C$_3$H$_8$ON$_2$ (space group Fdd2, orthorhombic) was studied in r²SCAN+rVV10, where its average net Bader charge per C atom equals 0.91 e, its average net Bader charge per H atom equals 0.15 e, its average net Bader charge per O atom equals -1.30 e and its average net Bader charge per N atom equals -1.30 e.
AlInTe$_2$IBr (space group P3m1, trigonal) was studied in an independent-particle absorption spectrum (r²SCAN+rVV10, shifted to HSE06's gap), where its computed absorption onset relative to the band gap equals 0.43 eV, its birefringence at a wavelength of 589 nm equals 0.103 and its index of refraction at 589 nm equals 2.59.
La2InAl (space group P4/mmm) was studied in DFT (r2SCAN), where its cell volume per atom equals 29 Å^3/atom.
Within DFT (r2SCAN), Pt$_2$Pd$_3$Ca$_8$ (space group Cmmm, orthorhombic) is found to have an average net Bader charge per Ca atom of 1.28 e, an average net Bader charge per Pd atom of -1.81 e and an average net Bader charge per Pt atom of -2.42 e.
iron vanadate (space group Pnc2, orthorhombic) was studied in hybrid DFT (HSE06), where its computed energy band gap equals 2.8 eV. In the lab, FeVO4 (phase I, P-1) shows a band gap of 2.1 eV.
NaMo$_2$P$_3$O$_{12}$ (space group C2, monoclinic) was studied in r²SCAN+U (remark: without LO-TO splitting), where its maximum zone-center phonon frequency (no LO-TO splitting) equals 1203 1/cm.
Within r²SCAN+rVV10, Ti$_4$GeN$_3$ (space group P6$_3$/mmc, hexagonal) is found to have a total magnetic moment per atom of 0.0 Bohr magnetons per atom.
Within hybrid DFT (HSE06), ZnSr$_2$S$_3$ (space group Pnma, orthorhombic) is found to have a computed energy band gap of 3.4 eV.
Within DFT (r2SCAN), GaMg$_2$BaSi (space group I4mm, tetragonal) is found to have an unscreened Drude plasma energy of 3.66 eV, a lowest bare plasma energy over all polarisations of 2.84 eV, a lowest volume plasmon energy E$_p$ of 11.67 eV, a solar absorptance α$_s$ (opaque) of 50 %, a luminous transmittance of a 10 nm thick film of 30 % and a width of the hyperbolic region of 0.16 eV.
Within DFT (r2SCAN), YScNb2Si2 (space group Ima2) is found to have a near-Fermi-level density of states (DOS, window half-width ≈ 0.4 eV) of 0.718 states/eV per atom.
Na$_2$Cd(SeO$_4$)$_2$·2H$_2$O (space group P2$_1$/c, monoclinic) was studied in hybrid DFT (HSE06), where its computed min. direct gap equals 5.24 eV and its computed band gap including spin-orbit coupling equals 5.14 eV.
Within DFT (r2SCAN), V$_4$ScSi$_3$ (space group Amm2, orthorhombic) is found to have an elastic modulus c$_{44}$ of 82.6 GPa, an elastic modulus c$_{55}$ of 103 GPa and an elastic modulus c$_{66}$ of 65.0 GPa.